When 2H-NbS$_2$ in #194 (under biaxial strain of +2.4% in the (0001) plane) is calculated with r2SCAN+D3(BJ), the ε$_⊥$ (normal to the (0001) plane) is -1.211 %.